Within r2SCAN with HSE06 band edges, Eu on Bi's site in BiGaTeO6 in P312 (in the growth that favours it most) (remark: further charges may be stable; Its formation energy is below zero at every Fermi level, so either the crystal takes up this defect in bulk, or a competing phase that would limit it isn't listed) is found to have a formation energy with the Fermi level at midgap of -0.13 eV.
Al₃BN₂P₂ in No. 115 was studied in DFT-r2SCAN, where its calculated bandgap equals 0.7 eV.
Within DFT-r2SCAN, the (001) Ra₂AuO₃ surface in No. 71 (20.1 Å thick) is found to have an E_vac − EF of 1.3 eV.
Cs3SO4H in P-43m was studied in DFT-r2SCAN, where its lowest optical phonon frequency at Γ (imaginary shown as negative) equals -30.63 cm^-1.
Sb vacancy in AgCu2SbS4 in I-42m was studied in r2SCAN with HSE06 band edges (remark: further charges may be stable), where its no. of unpaired e⁻ (charge +1) equals 0.00 and its no. of unpaired e⁻ (charge 0) equals 1.
MgNbCo₂ in No. 123 was studied in DFT-r2SCAN, where its small-sphere absorption in water over the 400–700 nm range equals 10 μm²/μm³ and its small-sphere absorption in water over the 700–1350 nm range equals 4.6 μm²/μm³.
Within DFT-r2SCAN, CsCr₅Se₈ in No. 12 is found to have an effective electron mass at 20° to the [101] direction of 0.74 m0, a conduction-band effective mass along b of 1.4 m0 and an effective electron mass at 19° to the [101̄] direction of 6.5 m0.
Sr₂Pd₃ZnSb₄ in No. 115 was studied in DFT-r2SCAN, where its mean imaginary dielectric constant ε₂ due to interband transitions at wavelengths of 800 to 2500 nm equals 27.
Within r2SCAN+rVV10, GaTeCl in No. 58 is found to have a square root of the a-axis mean-square displacement of Ga at 298 K of 0.111 Å, an rms vibrational amplitude of Ga in the b direction at 298 K of 0.129 Å, a √⟨u_c²⟩ of Ga at 298 K of 0.110 Å, a square root of the a-axis mean-square displacement of Te at 298 K of 0.113 Å, an rms vibrational amplitude of Te in the b direction at 298 K of 0.121 Å and a √⟨u_c²⟩ of Te at 298 K of 0.102 Å.
Within DFT-HSE06, Al₃BAs₂P₂ in No. 42 is found to have a calculated bandgap of 1.6 eV.
C5H4IN2O2Rh in P21/c was studied in r2SCAN+rVV10, where its calculated bandgap equals 2.1 eV.
YPt2GaGe in P4/nmm was studied in DFT-r2SCAN, where its heat of formation equals -1.0 eV atom⁻¹.
Within r2SCAN+SOC, holes in LuBiO₄ in No. 14 (remark: The undoped crystal's own electrons and holes change the coefficient by 10 μV/K or more up to 10¹⁹ per cm³ at 900 K, and the second set's often at heavier doping and lower temperature too. Those values, of which some even have their sign reversed, hang on the gap, and on giving electrons and holes the same relaxation time. r2SCAN usually makes a gap too narrow. HSE06 gives these bands a gap of 2.15 eV; The holes are so heavy that they may hop rather than move in bands, which the calculation assumes) is found to have a Seebeck coefficient α for a doping density of 1e+18/cm³ at 300 K of 719 μV/K, a Seebeck coefficient α for a doping density of 1e+19/cm³ at 300 K of 521 μV/K, a Seebeck coefficient α for a doping density of 1e+20/cm³ at 300 K of 323 μV/K and a Seebeck coefficient α for a doping density of 1e+21/cm³ at 300 K of 139 μV/K.
Mg₄Bi₂AsPO₁₂ in No. 38 was studied in DFT-PBEsol, where its highest Γ-point phonon frequency of the simulation cell equals 1088 cm^-1.
Within DFT-r2SCAN, Na₃BiO₃ in No. 217 is found to have a static k value of 7.
Within r2SCAN+rVV10 and r2SCAN, Rb₂PbCl₆ in No. 225 is found to have a vibrational frequency with the highest IR intensity of 274 cm^-1, a band strength A of the most intense IR absorption of 440 km/mol, an infrared intensity sum of 825 km/mol and a highest infrared-active longitudinal optical mode frequency of 292 cm^-1.
YbSnI₄ in No. 10 was studied in r2SCAN+rVV10, where its in-plane electron effective mass equals 0.41 m0, its n-type DOS effective mass equals 1.3 m0, its 300 K effective density of conduction-band states NC equals 3.9e+19 per cm³, its CB1–CB2 separation equals 0.35 eV, its in-plane hole effective mass equals 36 m0 and its valence-band density-of-states effective mass equals 35 m0.
Within DFT-r2SCAN, Y8CP3Se3 in R-3m is found to have a ⟨V_Bader⟩(Y) of 18.1 Å3, a ⟨V_Bader⟩(C) of 22.5 Å3, a ⟨V_Bader⟩(P) of 31.7 Å3 and a ⟨V_Bader⟩(Se) of 32.8 Å3.
KSr3Ta4O12 in P4/mmm was studied in DFT-r2SCAN, where its heat of formation equals -3.1 eV atom⁻¹.
Th(SeO₃)₂ in No. 14 was studied in DFT-r2SCAN, where its distance to the convex hull equals 0.0 meV per atom, its cohesive energy Ec equals 5.09 eV atom⁻¹, its density equals 5.77 g/cm^3 and its heat of formation with spin-orbit effects included equals -1.970 eV atom⁻¹.
ZnGaAlO₄ in No. 74 was studied in DFT-r2SCAN, where its specific heat capacity at 300 K equals 0.562 J g⁻¹ K⁻¹.
Pd₂ZrS₄ in No. 88 was studied in DFT-r2SCAN, where its V/N equals 18 Å³ per atom.
Zr₅Ga₂Bi₂ in No. 64 was studied in DFT-r2SCAN, where its heat of formation equals -0.6 eV atom⁻¹.
PtSnTe₄ in No. 10 was studied in r2SCAN+rVV10, where its heat of formation equals -0.3 eV atom⁻¹.